- rhombohedral ZnAu2IrSc4 (space group R-3m): r²SCAN energy above the hull (EAH) 18 meV atom⁻¹, cohesion energy 4.75 eV/atom, DOS at EF 0.60 per eV per atom, Sommerfeld parameter γ from the bare DOS at EF 11.36 mJ/(mol K²), ρ_calc 9.33 g cm⁻³, E_form (SOC) -0.822 eV/atom
- La6GeAs3S2 (space group C2/m): r2SCAN+rVV10 energy above the hull (EAH) 15 meV atom⁻¹, cohesion energy 5.65 eV/atom, DOS at EF 0.22 per eV per atom, Sommerfeld parameter γ from the bare DOS at EF 6.4 mJ/(mol K²), ρ_calc 5.84 g cm⁻³
- orthorhombic CuBiO3 (space group Pnma): r²SCAN phonon contribution to the entropy (T = 50 K) 12.0 J/(mol K), phonon contribution to the entropy (T = 100 K) 35.5 J/(mol K), phonon contribution to the entropy (T = 200 K) 78.5 J/(mol K), phonon contribution to the entropy (T = 298 K) 114.0 J/(mol K), phonon contribution to the entropy (T = 600 K) 189.5 J/(mol K), phonon contribution to the entropy (T = 1000 K) 250.0 J/(mol K)
- orthorhombic Y2CaS3 (space group Immm): r²SCAN energy above the hull (EAH) 17 meV atom⁻¹, cohesion energy 5.51 eV/atom, DOS at EF 0.34 per eV per atom, Sommerfeld parameter γ from the bare DOS at EF 4.80 mJ/(mol K²), ρ_calc 4.04 g cm⁻³
- orthorhombic Ni4Y3Ge2Si2 (space group Immm): r²SCAN energy above the hull (EAH) 47 meV atom⁻¹, cohesion energy 5.17 eV/atom, DOS at EF 0.45 per eV per atom, Sommerfeld parameter γ from the bare DOS at EF 11.7 mJ/(mol K²), ρ_calc 6.54 g cm⁻³
- Sc2IrGa (space group Fm-3m): r²SCAN min. optical phonon freq. at Γ (imag. as negative) 82.71 cm^-1, average linear thermal expansion coefficient at 300 K 11.90 ppm/°C, Grüneisen constant γ at 300 K 2.055, Cp at 300 K 97.12 J/(mol K), entropy S at T = 298.15 K 146.60 J/(mol K)
- monoclinic Y2La (space group C2/m): r²SCAN energy above the hull (EAH) 25 meV atom⁻¹, cohesion energy 4.03 eV/atom, DOS at EF 0.96 per eV per atom, Sommerfeld parameter γ from the bare DOS at EF 6.81 mJ/(mol K²), ρ_calc 4.94 g cm⁻³
- hexagonal ordered Sn0.25Si0.75 (space group P-6m2): r²SCAN entropy S at T = 298.15 K 24.61 J/(mol K)
- CoNiRhIr (space group R3m): r²SCAN energy above the hull (EAH) 77 meV atom⁻¹, cohesion energy 5.43 eV/atom, DOS at EF 0.86 per eV per atom, Sommerfeld parameter γ from the bare DOS at EF 8.08 mJ/(mol K²), ρ_calc 13.59 g cm⁻³, E_form (SOC) 0.047 eV/atom
- orthorhombic PtRuMoW (space group Pmmm): PBEsol+DMFT Sommerfeld parameter γ 6.152 mJ/(mol K²)
- orthorhombic Al8Co2Pr (space group Pbam): r2SCAN+DMFT at 600 K with a fixed double counting (remark: 4f levels left out) magnetic-ion contribution to the states at the poorer edge of the DMFT gap (0 if there is no gap or a wide band sets it) 0.00 %, electronic heat capacity coefficient by DMFT 11 mJ/(mol K²)
- tetragonal Ga2In6Sr (space group P4/mmm): r²SCAN cohesion energy 2.62 eV/atom, DOS at EF 0.43 per eV per atom, Sommerfeld parameter γ from the bare DOS at EF 9.18 mJ/(mol K²), ρ_calc 6.61 g cm⁻³
- ScHfRh2 (space group Fm-3m): PBEsol+DMFT Sommerfeld parameter γ 7.684 mJ/(mol K²)
- tetragonal ZnPdTi4 (space group P4/mmm): PBEsol+DMFT Sommerfeld parameter γ 12.912 mJ/(mol K²)
- La4RuAg2 (space group C2/m): r²SCAN energy above the hull (EAH) 60 meV atom⁻¹, cohesion energy 4.21 eV/atom, DOS at EF 0.85 per eV per atom, Sommerfeld parameter γ from the bare DOS at EF 14.07 mJ/(mol K²), ρ_calc 6.91 g cm⁻³
- Rh3PtCu3 (space group R3m), on the lattice of Co3PtCu3: PBEsol+DMFT Sommerfeld parameter γ 24.402 mJ/(mol K²)
- monoclinic CaSr5S6 (space group C2/m): r2SCAN+rVV10 constant-volume heat capacity (Cv, 50 K) 77 J/(mol K), constant-volume heat capacity (Cv, 100 K) 187 J/(mol K), constant-volume heat capacity (Cv, 200 K) 263 J/(mol K), constant-volume heat capacity (Cv, 298 K) 282 J/(mol K), constant-volume heat capacity (Cv, 600 K) 295 J/(mol K), constant-volume heat capacity (Cv, 1000 K) 298 J/(mol K)
- orthorhombic Mn4SiAsP2 (space group Pmm2): r²SCAN energy above the hull (EAH) 47 meV atom⁻¹, cohesion energy 3.83 eV/atom, DOS at EF 0.28 per eV per atom, Sommerfeld parameter γ from the bare DOS at EF 5.28 mJ/(mol K²), ρ_calc 5.38 g cm⁻³
- La6SbAs3Te2 (space group C2/m): r2SCAN+rVV10 energy above the hull (EAH) 4 meV atom⁻¹, cohesion energy 5.37 eV/atom, DOS at EF 0.37 per eV per atom, Sommerfeld parameter γ from the bare DOS at EF 10.6 mJ/(mol K²), ρ_calc 6.28 g cm⁻³, E_form (SOC) -1.837 eV/atom
- Ba4TiIr3O12 (space group R-3m): r²SCAN energy above the hull (EAH) 0.0 meV atom⁻¹, cohesion energy 5.66 eV/atom, DOS at EF 0.33 per eV per atom, Sommerfeld parameter γ from the bare DOS at EF 15.6 mJ/(mol K²), ρ_calc 8.37 g cm⁻³, E_form (SOC) -2.258 eV/atom
- a-W65Si35: r²SCAN (remark: a learned potential made the glass) vibrational contribution to the entropy at 300 K 3.76 k_B per atom, energy of zero-point motion 37.9 meV atom⁻¹
- tetragonal Cu3FeZr4(110) slab (space group P4/mmm), thickness t = 6.8 Å: PBEsol+DMFT Sommerfeld parameter γ 19.560 mJ/(mol K²)
- La2PS (space group P4/mmm): r2SCAN+rVV10 energy above the hull (EAH) 1 meV atom⁻¹, cohesion energy 5.96 eV/atom, DOS at EF 0.34 per eV per atom, Sommerfeld parameter γ from the bare DOS at EF 3.24 mJ/(mol K²), ρ_calc 5.36 g cm⁻³
- rhombohedral InSbTe2 (space group R3m): r2SCAN+rVV10 energy above the hull (EAH) 135 meV atom⁻¹, cohesion energy 2.77 eV/atom, DOS at EF 0.05 per eV per atom, Sommerfeld parameter γ from the bare DOS at EF 0.44 mJ/(mol K²), ρ_calc 6.24 g cm⁻³, E_form (SOC) -0.146 eV/atom